DFT results

iridarsenite (IrAs2), based on the r2SCAN crystal structure / G₀W₀@r2SCAN / calculated band gap 1.2 eV [experimental value: optical gap 1.0 eV (298 K, approximate)]
Bi3 O2 Se3 (I4/mmm) / HSE06 / calculated band gap 0.9 eV
w-AlN, Be at the Al position paired with Y at the Al position (Be_Al–Y_Al) / PBE0 / binding energy (positive if they attract) (Be_Al(0) + Y_Al(0) → Be_Al–Y_Al(0)) 0.28 eV / binding energy (positive if they attract) (Be_Al(-1) + Y_Al(0) → Be_Al–Y_Al(-1)) 0.17 eV
Nb6RuIn (Pm-3), 99Ru Mössbauer spectrum / r²SCAN / isomer shift against Ru metal (Ru) 0.13 mm/s / quadrupole coupling (Ru) 0.00 mm/s
Ni2 O4 Rb5 (P-1) / r²SCAN / energy above hull 23 meV/atom / cohesive energy 3.39 eV/atom / density 4.07 g/cm³
Au1 Pd8 Zn2 (C2/m) / r²SCAN / field gradient Vzz (Zn) -1.31 ×10²¹ V/m² / field gradient's asymmetry (Zn) 0.78 / quadrupole coupling size (Zn) 3.86 MHz / highest NQR line (Zn) 1.06 MHz
SrPa2N4 (Cmcm) / r²SCAN / mean electron mass 1.30 electron masses
As4 Ni2 Pd2 Ti2 Zr1 (Pm) / HSE06 with spin–orbit coupling / undoped carriers of each sign (300 K) 1.7e+20 per cm³ / undoped carriers of each sign (600 K) 2.4e+20 per cm³ / undoped carriers of each sign (900 K) 3.8e+20 per cm³
hafnium oxide (010) [Pbca] on top of YCuO2(10-10) / r2SCAN+rVV10 with HSE06 band edges / valence offset (film less substrate) -1.81 eV / conduction offset (film less substrate) 0.27 eV
La2 N5 W2 (P4/mmm) / r²SCAN / unscreened plasma energy of free electrons 3.92 eV / least unscreened plasma energy over polarisations 3.12 eV / lowest plasmon 13.67 eV / sunlight absorbed by an opaque piece 56 % / daylight through a 10 nm film 38 % / width of hyperbolic range 0.00 eV
Br3 Cs1 Pb1 (Cmcm), +2% axial strain in the [100] direction / WC / calculated smallest direct gap 2.742 eV
ordered Mg0.5Hg0.5S (R-3m), neutral Mg monovacancy (V_Mg), 28 atoms per supercell, pure elements as reference / PET-OMAD-S (machine-learned potential) / defect formation energy 5.7 eV
Bi2 Cu1 K1 S4 (Cmc21) / r2SCAN+rVV10 / net moment 0.0 μB per atom
Cd1 Eu1 Ge1 S4 (Ama2) / r2SCAN+rVV10 (remark: in its own antiferromagnetic order) / net moment 0.0 μB per atom
Ge3 P1 Te4 Y8 (R-3m) / r2SCAN+rVV10 / energy of formation -1.5 eV per atom
La2AlTe (Cmcm) / r2SCAN+rVV10 / nearest neighbours (Al–Al) 2.79 Å / nearest neighbours (La–Te) 3.21 Å
S6 Ta3 Y1 (P6322), temperature: 900, bands: hse06, carriers: holes, doping: 19 / strained cells' stresses (r2SCAN+rVV10) / longitudinal modulus, as AMSET was given it 182 GPa
La1 Mo1 O6 Sr2 (C2/m) / r2SCAN+U / net moment 0.0 μB per atom
Ba6 Ni5 O15 (R32) / r2SCAN+U / highest mode slope 4.7 cm-1/GPa / highest mode Gruneisen parameter 0.78 / least Gruneisen parameter of modes from 50 cm-1 0.49 / bulk modulus 108 GPa
Al1 C2 Hf1 (P4/mmm) / PET-MAD-S 1.6 (machine-learned potential) / lowest optical phonon at the zone centre (negative if imaginary) 232.6 cm⁻¹
HgV4O10 (C2/m) / HSE06 / sizes of the largest moments within atomic spheres (V) 0.39 μB
hexagonal CrH (P63/mmc) / PBE0 / volume 9 Å³ per atom
Co1 Ni6 Zn1 (P4/mmm) / r²SCAN / electrons per atom (filled shells, Co 3d) 7.7 / band centre from the Fermi level (filled shells, Co 3d) -3.07 eV / electrons per atom (filled shells, Ni 3d) 8.8 / band centre from the Fermi level (filled shells, Ni 3d) -2.22 eV / electrons per atom (filled shells, Zn 3d) 10 / band centre from the Fermi level (filled shells, Zn 3d) -7.39 eV
ordered BaPd2In0.5Ga1.5 (P-4m2) / r²SCAN / nearest neighbours (Pd–Ga) 2.56 Å / nearest neighbours (Pd–In) 2.71 Å / nearest neighbours (Ba–Pd) 3.42 Å